Formula & Space group & System & Functional & Remark & Result \\
\hline
Ti$_{4}$Pd$_{4}$Cu$_{4}$Ga$_{2}$AlIn & I$\bar{4}$2m & - & LDA & - & electronic DOS in a window of about ±0.4 eV centered on the Fermi energy 0.489 states/eV per atom \\
Ti$_{5}$MnFe$_{4}$ & P4/mmm & - & r²SCAN & - & ħω_p (intraband, unscreened) 3.84 eV; smallest principal value of unscreened ħω_p 3.34 eV; lowest plasmon frequency 10.33 eV; solar absorptance of an opaque sample 44 %; visible light transmittance of a 10 nm film 12 %; spectral width of the indefinite-permittivity range 0.00 eV \\
BaLaCuS$_{3}$ & Cmcm & - & r2SCAN+rVV10 & - & cell volume per atom 24.8 Å3/atom \\
Ga$_{2}$As$_{2}$H$_{2}$ICl & P3m1 & - & HSE06+D3 & - & net spin moment 0.00 μ_B/atom \\
Zr$_{8}$Ag & I4/mmm & - & r²SCAN & - & spectral width of the indefinite-permittivity range 0.00 eV; interband ε$_{2}$ averaged over 800–2500 nm 49 \\
YNiRh & P$\bar{6}$m2 & - & BEEF-vdW & - & lowest optical-branch frequency at the BZ center (negative for an imaginary mode) 126.2 cm-1 \\
NaBa$_{3}$TaO$_{6}$ & R$\bar{3}$c & - & r²SCAN & - & enthalpy of formation -2.99 eV/atom \\
Li$_{4}$OBr$_{2}$ & I4/mmm & - & r2SCAN-L & doubtful: the cell isn't fully relaxed & harmonic mean of the directional hole effective masses 2.498 m_0 \\
GeSi3 & I-42d & -1.5% uniaxial strain along [100] & r²SCAN & - & ΔE vs. the undeformed cell 1.857 meV/atom; σ$_{uniaxial}$ (tensile > 0) -1.892 GPa \\
Ca5Se4Te & Immm & - & HSE06 & - & cell volume per atom 27.5 Å3/atom \\
BaCd$_{3}$Br$_{8}$ & R$\bar{3}$m & - & r2SCAN+rVV10 & - & cell volume per atom 31.9 Å3/atom \\
AgCu$_{4}$F$_{7}$ & Imm2 & - & r²SCAN & - & C$_{11}$ 165 GPa; C$_{12}$ 51.3 GPa; C$_{13}$ 52.7 GPa; C$_{22}$ 105 GPa; C$_{23}$ 25.9 GPa; C$_{33}$ 62.6 GPa \\
SrCdB$_{2}$O$_{5}$ & C2/c & at 600 K & r²SCAN & - & 100 × F$_{cubic}$/F$_{harmonic}$ at classical thermal displacements 20; % of heat-carrying phonon scattering from 4ph processes 24; coherence contribution to lattice thermal conductivity in percent 43 \\
TlGeAsO$_{6}$ & P312 & - & r²SCAN & - & nearest-neighbour bond length d(As–O) 1.83 Å; nearest-neighbour bond length d(Ge–O) 1.88 Å; nearest-neighbour bond length d(Tl–O) 2.28 Å \\
Y$_{3}$CuGeSe$_{7}$ & P6$_{3}$ & - & HSE06 + spin-orbit coupling & - & undoped Seebeck coefficient at 900 K in the density-of-states scattering model -557 μV K⁻¹ \\
LiMnNpS$_{4}$ & C2/c & - & r²SCAN & - & enthalpy of formation -1.44 eV/atom \\
Ti2CTe2 & P-3m1 & - & r2SCAN+rVV10 & - & reflectance dip wavelength 690 nm; reflectivity at the dip 40 % \\
C$_{12}$H$_{12}$CdCl$_{2}$N$_{2}$O$_{2}$ & P$\bar{1}$ & - & r2SCAN+rVV10 & without LO-TO splitting & ω$_{max}$(Γ) 3201 cm-1 \\
Y$_{3}$In$_{2}$Al & P4/mmm & - & rMS-RPBEl & - & electronic DOS in a window of about ±0.2 eV centered on the Fermi energy 0.529 states/eV per atom \\
Ca$_{12}$MgZn$_{6}$ & Im$\bar{3}$ & - & r²SCAN & - & Zn quadrupolar asymmetry parameter η$_{Q}$ 0.56; absolute value of eQV_zz/h at the zinc nucleus 8.41 MHz; highest zero-field quadrupole resonance frequency of the Zn nuclei 2.39 MHz \\
Zr3Ru2Ga4 & C2/m & - & r²SCAN & - & zz component of the Ru electric-field-gradient tensor in its principal axis system 6.09 ×10²¹ V/m²; Ru quadrupolar asymmetry parameter η$_{Q}$ 0.78; absolute value of eQV_zz/h at the ruthenium nucleus 67.7 MHz; highest zero-field quadrupole resonance frequency of the Ru nuclei 18.6 MHz \\
MnV$_{2}$Se$_{4}$ & C2/m & - & r2SCAN shifted to the HSE06 gap & - & calculated absorption onset energy minus bandgap 0.08 eV; lowest photon energy with direct absorption coefficient α$_{dir}$ ≥ 10 μm⁻¹ 1.43 eV; direct absorption coefficient at 589 nm 34 per μm; η$_{max}$ of an ideal 0.5 μm thick solar cell (direct transitions only) 30.9 % \\
FeCo2AuN & P4/mmm & - & r2SCAN + spin-orbit coupling & - & magnetic anisotropy energy density 1.49 MJ/m³; E$_{MCA}$ 0.18 meV per magnetic atom; μ₀H_K 3.0 T; magnetic hardness parameter √(K/(μ₀M_s²)) 1.10; theoretical maximum energy product 305 kJ/m³; spin contribution to the magnetization 1.24 T \\
K$_{2}$Cu$_{2}$PaTe$_{4}$ & C2/m & - & r2SCAN+rVV10 & - & energy above the convex hull 3 meV/atom; cohesive energy 3.88 eV/atom; calculated density 5.82 g/cm³; formation energy E$_{f}$ calculated with spin–orbit coupling (SOC) -0.877 eV/atom \\
Ga4SnSb2Te & I-42m & at 8 GPa & r²SCAN & - & lowest optical-branch frequency at the BZ center (negative for an imaginary mode) 36.58 cm-1 \\
La$_{3}$Rh$_{2}$CuIn$_{3}$ & P$\bar{6}$2m & - & r²SCAN & - & modulus of rigidity 27.8 GPa; Young's modulus of elasticity 75.0 GPa; Poisson's ratio ν 0.35; calculated density 8.22 g/cm³; bulk modulus 80.7 GPa; A$_{U}$ 0.90 \\
Ti$_{2}$CF$_{2}$ & - & neutral vacant C site in a sheet, 45-atom cell, from the pure elements & r2SCAN+D3(BJ)-ATM & - & E$_{f}$ 3.36 eV \\
SrPdPtSi$_{2}$ & I$\bar{4}$m2 & - & r²SCAN & - & reflectance dip wavelength 440 nm; reflectivity at the dip 28 % \\
MoCrC$_{2}$ & Pmm2 & - & PBEsol & - & enthalpy of formation -0.10 eV/atom \\
RbAgSeO$_{4}$ & P6$_{3}$ & - & r²SCAN & - & cell volume per atom 18.8 Å3/atom \\
CmTeF & P4/nmm & - & r2SCAN shifted to the HSE06 gap & - & refractive index in the long-wavelength limit 2.89; high-frequency dielectric constant 8.35; 589 nm refractive index 3.41; long-wavelength birefringence 0.270; optical anisotropy Δn (589 nm) 0.335; lowest photon energy with direct absorption coefficient α$_{dir}$ ≥ 1 μm⁻¹ 1.71 eV \\
Co3In2 & P-3m1 & - & PET-OMat-S (machine-learned potential) & without LO-TO splitting & ω$_{max}$(Γ) 210 cm-1 \\